r2SCAN+rVV10 predicts that a Tl(0001) coating on WO2(111) (remark: this method failed its lab check) has an interfacial cleavage energy of 0.75 J/m², an interfacial work of adhesion (bounded above by 2γ of the metal) of 0.75 J/m² and a θc of 53 °.

r2SCAN+rVV10 gives Bi2Al4O9(010) [Pbam]/Ga2AsP(100) [P-4m2] [zincblende (110)] a work of separation (WoS) of 0.559 J/m², a closest atomic contact across the interface of 1.90 Å and a dipole potential step across the interface of -1.29 eV.

r2SCAN+rVV10 predicts that CaO2(001) [I4/mmm]/Zr3GeO8(001) [I-42m] has a work of separation (WoS) of 0.657 J/m², a closest atomic contact across the interface of 2.17 Å and a dipole potential step across the interface of -0.656 eV.

r2SCAN+rVV10 gives ZnAs(010) [Pbca]/Si(100) [Fd-3m], fit 2 a work of separation (WoS) of 1.42 J/m², a closest atomic contact across the interface of 2.28 Å and a dipole potential step across the interface of -0.443 eV.

r2SCAN+rVV10 gives Ni3Sn4(001) [C2/m]/CsH(100) [Fm-3m] (remark: this method failed a lab check: work of separation) a work of separation (WoS) of 0.74 J/m².

r2SCAN+rVV10 predicts that P4/mmm NbRu(111) on Im-3m W(111), fit 4 has a work of separation (WoS) of 6.77 J/m², a closest atomic contact across the interface of 2.74 Å and a ΔΦ (NbRu relative to W) of -1.21 eV.

r2SCAN+rVV10 gives InSe(0001) [P63/mmc]/SnS2(0001) [P-3m1] a work of separation (WoS) of 0.20 J/m², a closest atomic contact across the interface of 3.49 Å and a dipole potential step across the interface of 0.00 eV.

r2SCAN+rVV10 predicts that Na(110) [Im-3m]/MgSiN2(010) [Pna21] (remark: this method failed a lab check: work of separation) has a work of separation (WoS) of 0.697 J/m².

r2SCAN+rVV10 gives RbAu(110) [Pm-3m]/GaAs(110) [F-43m] a work of separation (WoS) of 0.618 J/m², a closest atomic contact across the interface of 2.63 Å and a dipole potential step across the interface of -2.29 eV.

r2SCAN+rVV10 gives GaF3(10-14) [R-3c]/InGaP2(100) [P-4m2] [zincblende (110)] a work of separation (WoS) of 0.876 J/m², a closest atomic contact across the interface of 2.00 Å and a dipole potential step across the interface of 1.94 eV.

r2SCAN+rVV10 gives P4/nmm BiOI(001) on P-421m BaTe3(001) a work of separation (WoS) of 0.179 J/m², a closest atomic contact across the interface of 3.86 Å and a dipole potential step across the interface of 0.0169 eV.

r2SCAN+rVV10 predicts that Pm-3n Nb3Ge(110) on P-4m2 HgCdTe2(112) [zincblende (110)] (remark: this method failed a lab check: work of separation) has a work of separation (WoS) of 2.56 J/m².

r2SCAN+rVV10 predicts that R-3m Bi4Se3(0001) on Cmcm ZrSi2(001) has a work of separation (WoS) of 0.686 J/m², a closest atomic contact across the interface of 2.83 Å and a ΔΦ (Bi4Se3 relative to ZrSi2) of -0.0506 eV.

r2SCAN+rVV10 gives an AgMg(110) coating on W-ended WC(0001) an interfacial cleavage energy of 3.06 J/m², an interfacial work of adhesion (bounded above by 2γ of the metal) of 2.18 J/m², a θc of 0 ° and a separation between the metal and substrate slabs of 2.42 Å.

r2SCAN+rVV10 gives GdScO3(100) [Pnma]/GeSe(001) [Pnma] a work of separation (WoS) of 0.87 J/m², a closest atomic contact across the interface of 1.88 Å and a dipole potential step across the interface of -0.20 eV.

r2SCAN+rVV10 gives a TiN(001) coating on ReB2(11−20) an interfacial cleavage energy of 2.78 J/m², an interfacial work of adhesion (bounded above by 2γ of the metal) of 2.78 J/m², a θc of 56 ° and a separation between the metal and substrate slabs of 2.11 Å.

r2SCAN+rVV10 predicts that Li(100) [Im-3m]/Ti5Se4(110) [I4/m] has a work of separation (WoS) of 0.967 J/m², a closest atomic contact across the interface of 2.42 Å and a ΔΦ (Li relative to Ti5Se4) of -0.523 eV.

r2SCAN+rVV10 predicts that NbAs2(001) [C2/m]/InGaAs2(112) [P-4m2] [zincblende (110)] (remark: this method failed a lab check: work of separation) has a work of separation (WoS) of 1.81 J/m².

r2SCAN+rVV10 predicts that Ba2ZnN2(110) [I4/mmm]/SiC(110) [F-43m] has a work of separation (WoS) of 1.81 J/m², a closest atomic contact across the interface of 1.74 Å and a dipole potential step across the interface of -2.68 eV.

r2SCAN+rVV10 gives F-43m CdS(110) on Pnma YScO3(001) a work of separation (WoS) of 1.30 J/m², a closest atomic contact across the interface of 2.26 Å and a dipole potential step across the interface of 0.58 eV.

r2SCAN+rVV10 predicts that BaCl2(100) [Pnma]/SrCaGe(100) [Pnma] has a work of separation (WoS) of 0.510 J/m², a closest atomic contact across the interface of 2.95 Å and a dipole potential step across the interface of 0.554 eV.

r2SCAN+rVV10 gives an Os(0001) coating on TaN-ended Ta2N(11−21) an interfacial cleavage energy of 5.16 J/m², an interfacial work of adhesion (bounded above by 2γ of the metal) of 5.16 J/m², a θc of 65 ° and a separation between the metal and substrate slabs of 2.18 Å.

r2SCAN+rVV10 gives TaAs(103) [I41md]/Sb2Te(0001) [P-3m1] a work of separation (WoS) of 0.66 J/m², a closest atomic contact across the interface of 2.79 Å and a ΔΦ (TaAs relative to Sb2Te) of 0.50 eV.

r2SCAN+rVV10 gives SnO2(101) [P42/mnm]/ZnF2(101) [P42/mnm], fit 3 a work of separation (WoS) of 2.52 J/m², a closest atomic contact across the interface of 1.97 Å and a dipole potential step across the interface of 0.180 eV.